First-principles data

Na₂BaP₂ (space group I4/mmm) / SCAN / cell volume (Z = 2): 245.7 Å³
KTlAu2I4 (space group I222) / DFT (PBEsol) / cell volume: 580.1 Å³ / number of atoms in the cell: 16 / volume per atom: 36.25 Å³
Cs₂Li₂TiO₄ (space group P-1) / r2SCAN meta-GGA / cell volume: 307.1 Å³ / number of atoms in the cell: 18 / volume per atom: 17.06 Å³
MoWRh6Al4 (space group I4/mmm) / DFT (PBEsol) / cell volume: 324.3 Å³ / number of formula units Z: 2 / volume per atom: 13.51 Å³
Ta₂Nb₂MoP₅ (space group P-6m2) / r2SCAN meta-GGA / cell volume: 311.6 Å³ / number of atoms in the cell: 20
Cu2TiTa3O11 (space group Cc) / r2SCAN+U / cell volume: 820.8 Å³ / number of formula units Z: 4
RhCu2In (space group P4/mmm) / SCAN / cell volume: 56.06 Å³ / number of formula units Z: 1
LaIrAl3 (space group I4mm) / HSE06 hybrid DFT / cell volume: 202.3 Å³ / number of atoms in the cell: 10 / volume per atom: 20.23 Å³
B5N2PAs2 (space group Cm) / DFT-LDA / cell volume: 192.7 Å³ / number of atoms in the cell: 20 / volume per atom: 9.634 Å³
Ti₂VCN₂ (space group C2/m) / CHGNet 0.3.0 (machine-learned potential) / cell volume (Z = 4): 227.5 Å³
Cs2LiMn(CN)6 (space group Fm-3m) / r2SCAN meta-GGA / cell volume: 1199 Å³ / number of formula units Z: 4
La2CuAu3Sn4 (space group P-4m2) / r2SCAN meta-GGA / cell volume: 238.4 Å³ / number of atoms in the cell: 10
LiCd₃ (space group Pm-3m) / DFT-LDA / cell volume: 73.08 Å³ / number of atoms in the cell: 4
SrAuAs (space group P63/mmc) / DFT (PBEsol) / cell volume (6 atoms): 144.3 Å³
NiW₂ (space group Fm-3m) / DFT (PBEsol) / cell volume (12 atoms): 186.3 Å³
BaCu₂Se₂ (space group Pnma) / PET-OMAD-S (machine-learned potential) / cell volume (20 atoms): 416.6 Å³
KTlCu2BrCl3 (space group P1) / HSE06 hybrid DFT / cell volume (Z = 1): 243.9 Å³
Bi2In4O9 (space group Pbam) / r2SCAN meta-GGA / cell volume: 465.0 Å³ / number of formula units Z: 2
Sc3Au4 (space group I4/mmm) / MACE-MPA-0 (machine-learned potential) / cell volume (14 atoms): 276.5 Å³
Sr₃SnOSe₄ (space group Pnma) / r2SCAN meta-GGA / cell volume: 996.8 Å³ / number of formula units Z: 4
HfNiSi₂ (space group Pmn2₁) / TM / cell volume (Z = 2): 109.8 Å³
Al₄Sb₃P (space group P-43m) / PET-OMat-S (machine-learned potential) / cell volume: 220.8 Å³ / number of formula units Z: 1
BaCrO₄ (space group Pnma) / r2SCAN+D4 / cell volume (24 atoms): 364.8 Å³
Ba₂SrTi₃O₉ (space group Amm2) / rigid-ion Morse (force field) (remark: doubtful) / cell volume: 377.2 Å³ / number of formula units Z: 2